{"formula": "B4 Nb1 Ti1(10-12) surface", "sg": "P6/mmm, No. 191", "xc": "GGA-PBEsol", "work function φ [eV]": 4.5}
{"formula": "As1 Mn3(110) surface", "sg": "Cmcm, No. 63", "case": "outermost layer Mn, subsurface As", "xc": "r²SCAN", "work function φ [eV]": 3.9}
{"formula": "Ba1 O3 Ta1(100) surface", "sg": "Pm-3m, No. 221", "xc": "GGA-PBEsol", "work function φ [eV]": 2.0}
{"formula": "magnetite (ferroferric oxide)", "case": "(100)-oriented surface, outermost layer a half-occupied layer of Fe, subsurface Fe2O4", "xc": "r²SCAN", "work function φ [eV]": 4.2, "expt.": "Fe3O4 (magnetite, Fd-3m): work function 5.2 eV (approximate value)"}